Simulation summary

Crystal & Space group & Case & Functional & Remark & Result \\
\hline
KTaO$_{3}$/NaNbO$_{3}$ heterojunction, (001) orientation, at the in-plane lattice constant of NaNbO$_{3}$ & - & - & a dielectric-dependent hybrid + spin-orbit coupling & this method failed a lab check: barrier for electrons & conduction band offset E$_{c}$(NaNbO$_{3}$) − E$_{c}$(KTaO$_{3}$) -0.280 eV \\
HfI$_{2}$Br & C2/m, no. 12 & - & r2SCAN & - & magnetic moment per atom 0.0 μB/atom \\
Sc$_{3}$TaN$_{4}$ & Cmmm, no. 65 & - & PBEsol & - & volume per atom 11 Å³ per atom \\
CoRhIO$_{6}$ & P$\bar{3}$1c, no. 163 & - & r2SCAN shifted to the HSE06 gap & - & computed optical absorption onset relative to E$_{g}$ 0.63 eV; threshold energy for direct absorption of 10 per micrometer 3.26 eV; direct absorption coefficient at 589 nm 0.00 per μm; ideal solar cell efficiency for a 0.5 μm thick absorber with direct absorption only 2.7 % \\
Rb2TiF8 & C2/m & - & r2SCAN & - & magnitude of the Ti quadrupole coupling constant 10.1 MHz; highest NQR transition frequency for Ti 2.15 MHz \\
Fe5Al3 & Cmmm & - & BEEF-vdW & doubtful & formation energy -0.2 eV per atom \\
AlB$_{6}$As$_{7}$ & R3, no. 146 & - & HSE06 & - & volume per atom 15 Å³ per atom \\
Rb$_{2}$GeS$_{3}$ & C2/m, no. 12 & Ge vacancy (V$_{\mathrm{Ge}}$) & r2SCAN+rVV10 with HSE06 band edges & - & number of unpaired electrons in the +2 charge state 0.00; number of unpaired electrons in the +1 charge state 1; number of unpaired electrons in the 0 charge state 0.00; number of unpaired electrons in the -2 charge state 0.00 \\
MnPdRhS$_{4}$ & Imma, no. 74 & - & r2SCAN & - & mean net atomic charge of Mn from Bader analysis 1.30 e; mean net atomic charge of Pd from Bader analysis 0.33 e; mean net atomic charge of Rh from Bader analysis 0.60 e; mean net atomic charge of S from Bader analysis -0.56 e \\
ZrTeS4 & P2/m & +5.4% shear strain between [100] and [010] & SOGGA11-X & - & computed min. direct gap 3.075 eV \\
Tl$_{2}$NpCl$_{4}$F$_{2}$ & C2/m, no. 12 & - & r2SCAN+rVV10 & - & hull distance 30 meV per atom; atomization energy per atom 4.11 eV per atom; density ρ 6.08 g/cm^3; E$_{form}$ (SOC) -2.213 eV per atom \\
Nb$_{3}$Pd & Cmmm, no. 65 & - & r2SCAN & - & 400–700 nm absorption cross section per volume of a sphere in water in the small-particle limit 13 μm²/μm³; 700–1350 nm absorption cross section per volume of a sphere in water in the small-particle limit 3.0 μm²/μm³ \\
AcCrSbO6 & Cc & - & r2SCAN+U & - & hull distance 17 meV per atom; density ρ 6.58 g/cm^3; E$_{form}$ (SOC) -2.482 eV per atom \\
Pd$_{5}$In$_{2}$Bi & I4/mmm, no. 139 & - & r2SCAN & - & density of states at the Fermi level with spin-orbit coupling 0.38 per eV per atom \\
CoIrGa$_{2}$ & Fm$\bar{3}$m, no. 225 & - & r2SCAN & - & spectral reflectance R(λ) at 450 nm 47 %; spectral reflectance R(λ) at 550 nm 54 %; spectral reflectance R(λ) at 633 nm 59 %; spectral reflectance R(λ) at 650 nm 58 % \\
In$_{7}$AlSb$_{8}$ & Amm2, no. 38 & uniaxially strained by -3% along [010] & PBEsol & - & strain energy 5.026 meV per atom; uniaxial stress σ (positive in tension) -1.703 GPa \\
BaSr$_{6}$Ca$_{3}$ & P$\bar{1}$, no. 2 & - & r2SCAN & - & shortest Sr–Ca bond length 4.12 Å; distance between nearest calcium atoms 4.16 Å; shortest Ba–Sr bond length 4.17 Å; shortest Ba–Ca bond length 4.21 Å \\
VCo$_{8}$ & I4/mmm, no. 139 & - & r2SCAN & - & bandwidth of hyperbolic dispersion 0.00 eV; interband ε$_{2}$ averaged over 800–2500 nm 53 \\
LiTlSnBr$_{4}$ & P2$_{1}$/m, no. 11 & - & r2SCAN+rVV10 & - & shortest Li–Br bond length 2.43 Å; shortest Sn–Br bond length 2.82 Å; shortest Tl–Br bond length 3.16 Å \\
CuTi3Sn2(PO4)6 & P1 & - & r2SCAN+U & - & hull distance 42 meV per atom; density ρ 3.61 g/cm^3; E$_{form}$ (SOC) -2.519 eV per atom \\
Hf2ON2 & P21/m & - & HSE06 & - & computed minimum direct band gap 2.83 eV; computed band-gap energy (incl. SOC) 2.26 eV; computed minimum direct band gap with spin-orbit coupling 2.81 eV \\
LaAgPoS & R$\bar{3}$m, no. 166 & - & r2SCAN+rVV10 & - & volume per atom 29 Å³ per atom \\
SrMgAg2Ga2 & P-3m1 & - & HSE06 & - & formation energy -0.3 eV per atom \\
Ta$_{14}$Ni & P4$_{2}$/mnm, no. 136 & - & r2SCAN & - & density of states at the Fermi level with spin-orbit coupling 0.84 per eV per atom; SOC-corrected cohesive energy 7.34 eV per atom \\